DFT results

crystal; symmetry; system; method; result
moly disilicide (MoSi₂); -; film with its surfaces parallel to the (101) planes, ≈12 Å thick, Si → Ge substitution at the outermost Si sites; DFT (PBEsol); density of states within about 0.2 eV of the Fermi level 0.490 states/eV per atom
CaZn₇Al₅; Imm2; -; DFT (r2SCAN); "reflectance (450 nm) 77 %; reflectance (550 nm) 77 %; reflectance (633 nm) 77 %; reflectance (650 nm) 76 %"